{"compound": "1T-GeS2", "space_group": "P-3m1", "method": "r2SCAN+rVV10", "volume of the unit cell [Å³]": 59.46, "number of atoms in the cell": 3, "volume per atom [Å³]": 19.82}
{"compound": "Al3P2Sb", "space_group": "Imm2, No. 44", "method": "PET-OMat-S (machine-learned potential)", "volume of the unit cell (Z = 2) [Å³]": 282.7, "volume per atom [Å³]": 23.56}
{"compound": "Sr9Cs2S9", "space_group": "I4/mmm, No. 139", "method": "r2SCAN meta-GGA", "volume of the unit cell (40 atoms) [Å³]": 1328}
{"compound": "RuNbV2", "space_group": "P4/mmm, No. 123", "method": "HSE06 hybrid DFT", "volume of the unit cell [Å³]": 56.47, "number of formula units Z": 1}
{"compound": "hcp palladium", "method": "DFT (PBEsol)", "volume of the unit cell [Å³]": 29.32, "number of atoms in the cell": 2}
{"compound": "perovskite NiLiH3", "method": "r2SCAN meta-GGA", "volume of the unit cell (5 atoms) [Å³]": 33.15}
{"compound": "ZrLa4Si2O12", "space_group": "R-3, No. 148", "method": "MACE-MPA-0 (machine-learned potential)", "volume of the unit cell (hexagonal axes, 57 atoms) [Å³]": 684.7, "volume per atom [Å³]": 12.01}
{"compound": "NbTaK2O6", "space_group": "P4/mmm, No. 123", "method": "MACE-MPA-0 (machine-learned potential)", "volume of the unit cell [Å³]": 132.2, "number of formula units Z": 1}
{"compound": "yttrium nickel borocarbide", "space_group": "I4/mmm, No. 139", "method": "r2SCAN+D4", "volume of the unit cell [Å³]": 127.7, "number of atoms in the cell": 12}
{"compound": "RhMnP", "space_group": "Pnma, No. 62", "method": "DFT (PBE)", "volume of the unit cell [Å³]": 158.6, "number of atoms in the cell": 12}
{"compound": "AuRb4Br3", "space_group": "Cmmm, No. 65", "method": "DFT (PBEsol)", "volume of the unit cell (Z = 2) [Å³]": 644.2}
{"compound": "Mo3Ti3C4N2", "space_group": "P4mm, No. 99", "method": "PET-OMAD-S (machine-learned potential)", "volume of the unit cell [Å³]": 118.6, "number of atoms in the cell": 12}
{"compound": "Fe4As4Sb3P", "space_group": "Cm, No. 8", "method": "MS0", "volume of the unit cell [Å³]": 390.8, "number of formula units Z": 2}
{"compound": "Na4SiSe4", "space_group": "I-42m", "method": "r2SCAN meta-GGA", "volume of the unit cell (Z = 2) [Å³]": 500.9}
{"compound": "Sc2CdS4 thiospinel", "method": "HSE06 hybrid DFT", "volume of the unit cell (Z = 8) [Å³]": 1250, "volume per atom [Å³]": 22.32}
{"compound": "V4RuCo", "space_group": "P4/mmm, No. 123", "method": "DFT (PBEsol)", "volume of the unit cell [Å³]": 87.96, "number of atoms in the cell": 6, "volume per atom [Å³]": 14.66}
{"compound": "Ti3MoC2As2", "space_group": "P3m1", "method": "r2SCAN meta-GGA", "volume of the unit cell (8 atoms) [Å³]": 105.5}
{"compound": "VSrS3", "space_group": "Cmc2_1, No. 36", "method": "SevenNet-0 (machine-learned potential)", "volume of the unit cell [Å³]": 423.5, "number of atoms in the cell": 20}
{"compound": "AlInPAs", "space_group": "R3m, No. 160", "method": "MS-PBEl", "volume of the unit cell (hexagonal axes) [Å³]": 593.9, "number of atoms in the cell": 24, "volume per atom [Å³]": 24.74}
{"compound": "SnAl2ZnN4", "space_group": "I-4, No. 82", "method": "TM", "volume of the unit cell (16 atoms) [Å³]": 189.0}
{"compound": "ZnSr2GeN", "space_group": "P2_1/m, No. 11", "method": "r2SCAN+rVV10", "volume of the unit cell [Å³]": 229.4, "number of formula units Z": 2, "volume per atom [Å³]": 22.94}
{"compound": "LiCu3Si2", "space_group": "P-3m1", "method": "DFT (PBE)", "volume of the unit cell (Z = 2) [Å³]": 177.0, "volume per atom [Å³]": 14.75}
{"compound": "Ac2NTeI", "space_group": "C2/m, No. 12", "method": "r2SCAN+D3(BJ)", "volume of the unit cell [Å³]": 684.2, "number of formula units Z": 4}
{"compound": "Hg4SSe2Te", "space_group": "Pmm2, No. 25", "method": "DFT (PBEsol)", "volume of the unit cell [Å³]": 234.2, "number of atoms in the cell": 8}
{"compound": "PtRuW2", "space_group": "Cmmm, No. 65", "method": "optB88-vdW", "volume of the unit cell (Z = 2) [Å³]": 121.7}
{"compound": "Al2SrTe4", "space_group": "I422, No. 97", "method": "SevenNet-0 (machine-learned potential)", "volume of the unit cell [Å³]": 477.5, "number of atoms in the cell": 14}
{"compound": "Mg2GaAlIn2O8", "space_group": "Pm, No. 6", "method": "SevenNet-l3i5 (machine-learned potential)", "volume of the unit cell [Å³]": 165.3, "number of formula units Z": 1}
{"compound": "PrNiBi", "space_group": "F-43m", "method": "HSE06 hybrid DFT", "volume of the unit cell (Z = 4) [Å³]": 290.4, "volume per atom [Å³]": 24.20}
{"compound": "Al3InP3As", "space_group": "Amm2, No. 38", "method": "r2SCAN meta-GGA", "volume of the unit cell [Å³]": 356.3, "number of formula units Z": 2}
{"compound": "CdHg2Se2Cl2", "space_group": "I2_12_12_1, No. 24", "method": "DFT (PBE)", "volume of the unit cell (Z = 4) [Å³]": 849.0}
{"compound": "AgCuAl2Se4", "space_group": "I-4", "method": "r2SCAN meta-GGA", "volume of the unit cell [Å³]": 369.1, "number of atoms in the cell": 16}
{"compound": "Ir2Nd", "space_group": "Fd-3m, No. 227", "method": "MS2", "volume of the unit cell (Z = 8) [Å³]": 435.1}